* HoPmRb2S4 [P2/m, #10]: r²SCAN+rVV10 volume of the unit cell 220.7 Å³, number of formula units Z 1
* MoTaP2Cl2 [P-6m2, #187]: DFT-LDA cell volume V (Z = 1) 100.6 Å³, volume per atom 16.77 Å³
* TiTa3N2 [P3m1, #156]: optPBE-vdW cell volume V (6 atoms) 80.17 Å³
* Zn2HgCd2Te5 [R3m, #160]: MACE-MPA-0 (machine-learned potential) volume of the conventional unit cell (hexagonal axes) 1020 Å³, number of atoms in the cell 30
* AlBP2 [P3m1, #156]: DFT (PBEsol) unit cell volume 63.03 Å³, number of atoms in the cell 4
* MgSn2Cd3Se6 [P4mm, #99]: rVV10 conventional cell volume 343.2 Å³, number of formula units Z 1
* PbCdCs2O4 [P2/m, #10]: r2SCAN meta-GGA unit cell volume 145.2 Å³, number of atoms in the cell 8
* TiMg2Sc2 [I4/mmm, #139]: r2SCAN meta-GGA unit cell volume 223.4 Å³, number of atoms in the cell 10, volume per atom 22.34 Å³
* Ru4MoTi3 [Pmmm, #47]: r²SCAN+SOC cell volume V 116.0 Å³, number of formula units Z 1, volume per atom 14.50 Å³
* BaPb2 [Pnma]: r2SCAN meta-GGA cell volume V 929.8 Å³, number of atoms in the cell 24
* NiCo2VSi2 [Pmc21, #26]: DFT (PBE) cell volume (12 atoms) 141.7 Å³
* MoSiC2 [R3m, #160]: PET-OMat-S (machine-learned potential) cell volume (hexagonal axes, 12 atoms) 139.5 Å³
* TaNbN2 [P3m1]: DFT (PBE) conventional cell volume 52.75 Å³, number of atoms in the cell 4
* wurtzite CdTe: DFT (PBEsol) volume of the conventional unit cell (Z = 2) 135.5 Å³, volume per atom 33.87 Å³
* AgPd3 [Cmmm, #65]: DFT (PBE) cell volume V 126.5 Å³, number of atoms in the cell 8
* α-cristobalite GeO2: PBE+D3(BJ) volume of the conventional unit cell (12 atoms) 171.7 Å³